First-principles data

We ran r²SCAN+D3(BJ) on C10H5ClF2As2OS (space group P-1) and found that its cell volume is 605.0 Å³ and its number of formula units Z is 2.
We ran PBE on Mn2SrO3 (space group Cmmm) and found that its volume of the conventional unit cell is 167.8 Å³, its number of atoms in the cell is 12 and its volume per atom is 13.99 Å³.
When ThRh2Pb (space group Fm-3m) is calculated with PBEsol, the volume of the conventional unit cell (16 atoms) is 320.5 Å³.
We ran r²SCAN+U+rVV10 on C2H6FeO6 (space group P21/c) and found that its unit-cell volume is 564.0 Å³, its number of atoms in the cell is 60 and its volume per atom is 9.400 Å³.
We ran PET-OMAD-S (machine-learned potential) on Sn4PdAu2 (space group R-3m) and found that its unit-cell volume (hexagonal axes) is 471.9 Å³ and its number of formula units Z is 3.
When Fe2LuO4 (space group P1) is calculated with r²SCAN+U, the conventional cell volume is 517.9 Å³, the number of atoms in the cell is 42 and the volume per atom is 12.33 Å³.
When Sb4S3Te3 (space group Cm) is calculated with rev-vdW-DF2, the unit cell volume is 567.0 Å³ and the number of formula units Z is 2.
We ran r2SCAN on W7Hf (space group P4/mmm) and found that its unit-cell volume is 130.8 Å³ and its number of formula units Z is 1.
We ran r2SCAN on AuMnSb (space group I-4m2) and found that its unit cell volume (Z = 2) is 133.9 Å³ and its volume per atom is 22.32 Å³.
When Al7Fe4Y3 (space group Immm) is calculated with PBE, the unit cell volume (Z = 2) is 478.2 Å³.
When SnReW (space group I4/mmm) is calculated with SevenNet-l3i5 (machine-learned potential), the unit cell volume (12 atoms) is 227.9 Å³.
We ran r2SCAN on CuBaS2 (space group P21/c) and found that its volume of the unit cell (16 atoms) is 362.7 Å³.
When InCdWF6 (space group P312) is calculated with r2SCAN (remark: doubtful: two programs disagree under PBEsol), the unit cell volume (Z = 1) is 184.2 Å³.
We ran r²SCAN+U on double perovskite WZnBa2O6 and found that its conventional cell volume (Z = 4) is 537.2 Å³.
When ZrGeTe3Se (space group C2/m) is calculated with r²SCAN+rVV10, the volume of the unit cell (Z = 4) is 695.5 Å³ and the volume per atom is 28.98 Å³.
When Au2SbCuIn2 (space group P-4m2) is calculated with PBEsol, the cell volume is 131.8 Å³, the number of atoms in the cell is 6 and the volume per atom is 21.96 Å³.
We ran PET-MAD-S 1.6 (machine-learned potential) on AlScY6N8 (space group P2/m) and found that its conventional cell volume is 216.4 Å³ and its number of atoms in the cell is 16.
We ran PBEsol on Ga2AlCu3O6 (space group C2/m) and found that its unit cell volume (24 atoms) is 253.6 Å³ and its volume per atom is 10.57 Å³.
When CaSb2S3O (space group Cm) is calculated with vdW-DF2 (remark: doubtful: it relaxed to a cell whose proportions differ from the given one's by over 8%), the unit cell volume is 377.2 Å³ and the number of atoms in the cell is 14.
When NiTmGe2 (space group Cmcm) is calculated with r2SCAN, the unit-cell volume (16 atoms) is 273.1 Å³.
When VRuSi (space group F-43m) is calculated with r2SCAN, the unit cell volume (12 atoms) is 184.4 Å³.
We ran PBEsol on MoWO6 (space group P4mm) and found that its unit cell volume is 111.5 Å³, its number of formula units Z is 1 and its volume per atom is 13.94 Å³.
We ran PET-OMAD-S (machine-learned potential) on TlInPt (space group F-43m) and found that its volume of the unit cell is 270.2 Å³, its number of atoms in the cell is 12 and its volume per atom is 22.51 Å³.
When AlIn3Sb4 (space group Amm2) is calculated with PBEsol, the unit cell volume is 531.6 Å³, the number of formula units Z is 2 and the volume per atom is 33.23 Å³.